rhombohedral CaCu9In2 (space group R-3m, No. 166) by DFT (r2SCAN) -> energy above the hull (EAH) 51 meV/atom, cohesive energy 3.59 eV/atom, density of states at the Fermi level 0.30 per eV per atom, bare linear specific-heat coefficient γb 8.5 mJ/(mol K²), ρ 7.99 g/cc
trigonal Y2Rh3PdIn2 (space group P3m1, No. 156) by DFT (r2SCAN) -> energy above the hull (EAH) 89 meV/atom, cohesive energy 4.92 eV/atom, density of states at the Fermi level 0.54 per eV per atom, bare linear specific-heat coefficient γb 10.24 mJ/(mol K²), ρ 8.74 g/cc
Sc4PdAu2Ga (space group R-3m) by DFT (r2SCAN) -> energy above the hull (EAH) 10 meV/atom, cohesive energy 4.55 eV/atom, density of states at the Fermi level 0.61 per eV per atom, bare linear specific-heat coefficient γb 11.44 mJ/(mol K²), ρ 8.24 g/cc, formation energy E_f calculated with spin–orbit coupling (SOC) -0.837 eV/atom
triclinic BaAg2VSe3S (space group P1, No. 1) by PBEsol+DMFT -> electronic heat capacity coefficient 41.216 mJ/(mol K²)
VIr5Al4 (space group P4/mmm) by DFT (r2SCAN) -> energy above the hull (EAH) 15 meV/atom, cohesive energy 6.40 eV/atom, density of states at the Fermi level 0.21 per eV per atom, bare linear specific-heat coefficient γb 5.0 mJ/(mol K²), ρ 13.76 g/cc, formation energy E_f calculated with spin–orbit coupling (SOC) -0.912 eV/atom
tetragonal Ni4Pd5 (space group I4/mmm, No. 139) by DFT (r2SCAN) -> energy above the hull (EAH) 38 meV/atom, cohesive energy 4.32 eV/atom, density of states at the Fermi level 0.61 per eV per atom, bare linear specific-heat coefficient γb 13.05 mJ/(mol K²), ρ 10.66 g/cc
Eu2P3O10 (space group Cm) by DFT (r2SCAN) -> energy above the hull (EAH) 0.0 meV/atom, cohesive energy 5.73 eV/atom, density of states at the Fermi level 0.74 per eV per atom, bare linear specific-heat coefficient γb 26.4 mJ/(mol K²), ρ 4.89 g/cc
orthorhombic Ti3GeN (space group Cmcm, No. 63) by DFT (r2SCAN) -> energy above the hull (EAH) 0.0 meV/atom, cohesive energy 5.81 eV/atom, density of states at the Fermi level 0.47 per eV per atom, bare linear specific-heat coefficient γb 5.60 mJ/(mol K²), ρ 5.72 g/cc